Computed values

compound	symmetry	system	method	remark	result	lab value
trigonal InHfS2	P3m1, No. 156	-	r2SCAN+rVV10	-	mean atomic volume 23.6 Å^3/atom	-
hexagonal ErMn3Fe3Sn6	P6mm, No. 183	-	r2SCAN, with independent particles	-	extinction coefficient κ of the film at a wavelength of 365 nm 2.73; index of refraction of the film at 365 nm 2.68	-
orthorhombic Cu2Ag3Au3	Immm, No. 71	-	r²SCAN	-	bulk modulus B_0 132 GPa	-
orthorhombic Ba3WO5Cl2	Cmcm, No. 63	-	r2SCAN + spin-orbit coupling	-	spin splitting of the valence band 0.00 meV; k-linear spin-splitting coefficient of the valence band 0.00 eV Å; conduction-band spin splitting 0.00 meV; CB spin-splitting coefficient α 0.00 eV Å	-
orthorhombic CaPtInSn	Cmc2_1, No. 36	at 2 GPa	r²SCAN	-	lattice constant a 4.412 Å; cell parameter along the b axis 10.69 Å; lattice parameter c 7.483 Å; density 8.818 g/cm^3; ⟨d_NN⟩ 2.810 Å; mean Pt-site bond distance (CN = 9) 2.894 Å	-
PbU2S5	P21/c	-	r²SCAN	-	average Bader charge of Pb 1.14 e; average Bader charge of U 2.14 e; average Bader charge of S -1.08 e	-
BaCaPd	P21/m	-	r²SCAN	-	interband ε_2 at 3 eV 6.5; interband ε_2 at 5 eV 2.8	-
orthorhombic Y3Ag2Al3	Cmcm, No. 63	-	r²SCAN	-	(ρλ)_max (worst transport axis) 43.9 ×10⁻¹⁶ Ω m²	-
tetragonal NaLaHf2O6	P4/mmm, No. 123	-	MACE-MPA-0 (machine-learned potential)	-	C44 61.03 GPa; Poisson's ratio (Voigt–Reuss–Hill average) 0.301; polycrystalline longitudinal sound velocity 6.153 km/s; aggregate shear-wave velocity V_S 3.282 km/s; elastic-constant Debye temperature T_D 454.6 K	-
rhombohedral Pt3GaO8	R-3m, No. 166	-	r2SCAN+rVV10	metallic, and in good metals electrons carry most of the heat	bulk modulus divided by modulus of rigidity 2.00; v_l 3.93 km/s; transverse sound velocity 2.15 km/s; average sound velocity 2.40 km/s; θ_Debye 316 K; amorphous limit of the lattice thermal conductivity 0.90 W m-1 K-1	-
SrCu2Sn2	I4/mmm	-	r²SCAN	-	mean atomic volume 22.5 Å^3/atom	-
monoclinic Li2O2	C2/m, No. 12	-	r²SCAN	-	energy above the convex hull 22 meV/atom; cohesive energy 3.71 eV atom⁻¹; density 2.17 g/cm^3	Li2O2 (P63/mmc): density 2.31 g/cm³
monoclinic Hf2Ti3Si4	P2_1/c, No. 14	-	r²SCAN	-	mean atomic volume 15.9 Å^3/atom	-
tetragonal Rh2RuO6	P4_2/mnm, No. 136	-	r²SCAN	-	logarithmic volume derivative of the magnetic moment 11.5; bulk modulus B 263 GPa	-
monoclinic Li4VI6F	Cm, No. 8	-	r2SCAN+U+rVV10	-	electron DOS mass m_de 9.0 mₑ; conduction band effective density of states N_c at room temperature 6.8e+20 cm⁻³; energy separation to the next conduction band of the same spin 0.98 eV; effective hole mass 1.7 mₑ; density of states effective mass of holes 2.7 mₑ; effective density of states in the valence band at room temperature 1.1e+20 cm⁻³	-
orthorhombic PrYbS3	Cmcm, No. 63	at 600 K	r²SCAN	metallic, and in good metals electrons carry most of the heat; the lattice part leaves out scattering by electrons, so may be too high	phonon thermal conductivity 1.4 W m-1 K-1; κ_lat without phonon-isotope scattering 1.4 W m-1 K-1; κ_lat (grain size 100 nm) 1.1 W m-1 K-1; lattice contribution to the thermal diffusivity 0.81 mm²/s; constant-volume heat capacity 1.73 MJ/(m³ K); heat-capacity-weighted anharmonic phonon linewidth as a percentage of frequency 3.9	-